Simulation summary

CaLaAlO4 (space group #107) by r2SCAN => electron occupation of the 5d subshell per lanthanum atom 1.2, occupied La 5d band centre relative to the VBM -2.41 eV, electron occupation of the 4f subshell per lanthanum atom 0.2, occupied La 4f band centre relative to the VBM -1.56 eV, electron occupation of the 3p subshell per aluminum atom 0.7, occupied Al 3p band centre relative to the VBM -3.79 eV
BaTb2PdO5 (space group #127) by r2SCAN => dimensionless Fröhlich hole–phonon coupling constant 4.56, hole polaron stabilization energy 244 meV, effective longitudinal optical phonon frequency 50 meV
Y4Pt3Cu (space group #25) by r2SCAN => worst-axis resistivity scaling figure of merit ρ_0 × λ 31.9 ×10⁻¹⁶ Ω m²
NiAlP (space group #216) by r2SCAN => interband contribution to ε_2 at 0.5 eV 3.8, interband contribution to ε_2 at 0.75 eV 6.2, interband contribution to ε_2 at 1 eV 10, interband contribution to ε_2 at 1.25 eV 8.9, interband contribution to ε_2 at 1.5 eV 8.0, interband contribution to ε_2 at 2 eV 10
In3AsSe2S (space group #31) by r²SCAN+rVV10 => energy above hull (E_hull) 36 meV atom⁻¹, cohesive energy of the solid 3.35 eV atom⁻¹, D_calc 5.09 g cm⁻³
Mn5(AsO4)3Cl (space group #176), temperature: 300, mass of: Cl, mass: 195.0 by Boltzmann equation in r²SCAN+U, with Cl's mass set to 195 (remark: without scattering by spins) => r2SCAN+U Boltzmann-transport lattice thermal conductivity κ_lat at 300 K, averaged over x, y and z, with the mass of one element artificially changed 2.28 W/(m K), lattice thermal conductivity along the most conductive direction at 300 K from the Boltzmann transport equation (r2SCAN+U, atomic mass of one element changed) 3.66 W/(m K), lowest directional κ_L at 300 K (r2SCAN+U, phonon BTE, one element's mass altered) 1.58 W/(m K), r²SCAN+U Boltzmann-transport phonon thermal conductivity anisotropy factor (maximum/minimum) at 300 K with one element's atomic mass altered 2.31, directionally averaged lattice thermal conductivity of the isotopically pure crystal at 300 K from the Boltzmann transport equation using r²SCAN+U, with an altered atomic mass for one element 2.39 W/(m K), κ_lat(300 K) along the a axis from the BTE with r2SCAN+U force constants and mass substitution on one element 1.58 W/(m K)
CaZn2P2 (space group #164), (0001) plane strained biaxially by -1.5% by PBEsol => strain perpendicular to the (0001) plane 0.844 %
Y2Rh5P2 (space group #123) by PBEsol => mean density of states in a window of roughly ±0.4 eV centred on E_F 0.479 states/eV per atom
Cu2AlBS4 (space group #82), temperature: 300, mass of: Cu, mass: 27.0 by Boltzmann equation in r²SCAN, with Cu's mass set to 27 => wave-like tunneling fraction of the lattice thermal conductivity at 300 K from the Boltzmann transport equation in r2SCAN with the mass of one element altered 1.87 %, r2SCAN BTE 4ph share of heat-carrying phonon scattering at T = 300 K with mass substitution on one element 7.0 %, κ-weighted median phonon MFP at 300 K with mass substitution on one element (Boltzmann transport, r2SCAN meta-GGA) 121.2 nm, κ_L along a at 300 K (BTE, r2SCAN, one element's mass modified) 9.95 W/(m K), κ_L along b at 300 K (r2SCAN, phonon BTE, modified mass for one element) 9.95 W/(m K), r²SCAN Boltzmann transport lattice thermal conductivity κ_lat along c at 300 K with an artificial mass for one element 11.40 W/(m K)
Ta4N5 (space group I4/m) by r²SCAN+rVV10 (remark: doubtful: it includes the strain energy of another functional's geometry) => E_f -1.35 eV atom⁻¹
Mg2VO3 (space group #70) by r²SCAN+U => r2SCAN+U BTE phonon MFP at 50% thermal conductivity accumulation at 300 K 86.5 nm, four-phonon scattering fraction for heat-carrying modes at 300 K from the Boltzmann transport equation with r2SCAN+U 3.9 %
In2Al2P3Sb (space group Pmm2), on the lattice of In2Al2P3As by rev-vdW-DF2 => calculated VBM–CBM gap 0.43 eV
LiPdRhO4 (space group #74) by r2SCAN => c-axis hole mass m_h,c 1.5 m₀, b-axis hole effective mass 1.5 m₀, hole effective mass along a 5.0 m₀
ordered BeSiAs0.5P1.5 (space group #5), substitutional vanadium on the beryllium site by HSE06 => (+/0) thermodynamic transition level above the valence band edge 1.04 eV, (+/0) thermodynamic transition level below the conduction band edge 0.64 eV
La3Rh3Ga8 (space group #71) by r2SCAN => partial DOS of La 5d states at E_F per eV and La atom 0.61, partial DOS of La 4f states at E_F per eV and La atom 0.086, partial DOS of Rh 4d states at E_F per eV and Rh atom 0.72, partial DOS of Ga 4s states at E_F per eV and Ga atom 0.028, partial DOS of Ga 4p states at E_F per eV and Ga atom 0.43
InAsS (space group #11) by r²SCAN + spin-orbit coupling (remark: The undoped crystal's own electrons and holes change the coefficient by 10 μV/K or more up to 10²⁰ per cm³ at 300 K, up to 10²⁰ at 600 K and up to 10²⁰ at 900 K, and the second set's often at heavier doping and lower temperature too. Those values, of which some even have their sign reversed, hang on the overlap, and on giving electrons and holes the same relaxation time. r2SCAN can close a real gap. HSE06 gives these bands no gap) => thermopower S (undoped, best-conducting direction, 900 K) 57 μV/K, 600 K undoped thermopower along the axis of second-highest σ -147 μV/K, 900 K undoped thermopower along the axis of second-highest σ -176 μV/K
La3Ag5Al6 (space group #59) by r2SCAN => partial DOS of La 5d states at E_F per eV and La atom 0.93, partial DOS of La 4f states at E_F per eV and La atom 0.088, partial DOS of Ag 4d states at E_F per eV and Ag atom 0.075, partial DOS of Al 3p states at E_F per eV and Al atom 0.46
C15H7N5Se (space group P21) by G0W0 with the Bethe-Salpeter equation (from r²SCAN) => calculated E_g^opt (G0W0+BSE) 0.89 eV, lowest direct exciton energy (G0W0+BSE) 0.91 eV, calculated exciton binding energy E_b accounted for in the optical band gap 0.50 eV
corundum aluminum(III) oxide, Si_i diffusion, neutral by r2SCAN => 2D migration barrier in the (0 0 1) plane 2.20 eV, upper limit of the migration energy for three-dimensional diffusion 2.50 eV
ordered PbGe0.5Sn0.5 (space group #166) by HSE06 (remark: without LO-TO splitting) => maximum zone-center phonon frequency (no LO-TO splitting) 236 cm⁻¹
TaMo3 (space group #11) by r2SCAN => V/N 16.1 A^3/atom
CsYZnTe3 (space group #63) by r²SCAN+rVV10 => √⟨u²⟩ per Cartesian component for Cs at 298 K 0.159 angstrom, √⟨u²⟩ per Cartesian component for Y at 298 K 0.115 angstrom, √⟨u²⟩ per Cartesian component for Zn at 298 K 0.133 angstrom, √⟨u²⟩ per Cartesian component for Te at 298 K 0.116 angstrom
MgMn2F6 (space group #148), 300 K by r²SCAN+U => Λ_median of heat-carrying phonons 14 nm, median v_g of heat-carrying phonons 2.4 km s⁻¹, median lifetime of heat-carrying phonons 5.5 ps
Ag16Mg7PdSi8Se32 (space group #8) by HSEsol => calculated band gap with SOC 0.88 eV, D_calc 5.10 g cm⁻³, energy relative to competing phases 57 meV atom⁻¹
Ba2LaRuO6 (space group #2), at 8 GPa by PBEsol (remark: not the ground state) => min. optical phonon freq. at Γ (imag. as negative) 65.63 cm⁻¹
TiNbMo (space group #156) by r2SCAN (remark: metallic, and in good metals electrons carry most of the heat) => Wiedemann–Franz estimate of κ_e at T = 300 K 25 W/(m K), ratio of bulk modulus to shear modulus 3.80, P-wave velocity V_P 5.54 km s⁻¹, S-wave velocity V_S 2.45 km s⁻¹, Debye-averaged speed of sound 2.76 km s⁻¹, T_D 322 K, κ_L,min 0.89 W/(m K)
PtCrRhO6 (space group #163) by r2SCAN => single-crystal elastic constant C11 379 GPa, single-crystal elastic constant C12 198 GPa, single-crystal elastic constant C13 192 GPa, single-crystal elastic constant C33 273 GPa, single-crystal elastic constant C44 160 GPa, single-crystal elastic constant C15 -17.5 GPa
Nb12MoO33 (space group #1) by r2SCAN => electron DOS effective mass 1.1 m₀, 300 K effective density of conduction-band states N_C 2.8e+19 cm⁻³, E_CB2 − E_CB1 0.14 eV, hole eff. mass 8.0 m₀, hole density-of-states effective mass 7.3 m₀, valence-band effective DOS at 300 K 5e+20 cm⁻³
scheelite-type strontium chromate(VI), positive charge carriers (holes) by HSE06 + spin-orbit coupling => Seebeck coefficient α for a doping density of 1e+18/cm³ at 300 K 739 μV/K, Seebeck coefficient α for a doping density of 1e+19/cm³ at 300 K 540 μV/K, Seebeck coefficient α for a doping density of 1e+20/cm³ at 300 K 343 μV/K, Seebeck coefficient α for a doping density of 1e+21/cm³ at 300 K 153 μV/K
Hf2FeSi (space group #63) by r2SCAN => shortest Fe–Si distance 2.44 angstrom, shortest Hf–Fe distance 2.66 angstrom, shortest Hf–Si distance 2.77 angstrom
TiCrAg (space group #129) by r2SCAN => ħω_p (intraband, unscreened) 2.53 eV, smallest principal Drude plasma energy ħω_p 1.38 eV, position of the lowest plasmon resonance 10.24 eV, quasi-static Q_LSPR (−ε_1/ε_2) at 633 nm 0.12, solar-weighted absorptance of an optically thick sample 40 %, T_lum (film thickness 10 nm) 19 %
InAsSe3 (space group #36), mobile electrons by HSE06 + spin-orbit coupling => Seebeck coefficient α for a doping density of 1e+18/cm³ at 900 K -585 μV/K, Seebeck coefficient α for a doping density of 1e+19/cm³ at 900 K -394 μV/K, Seebeck coefficient α for a doping density of 1e+20/cm³ at 900 K -227 μV/K, Seebeck coefficient α for a doping density of 1e+21/cm³ at 900 K -107 μV/K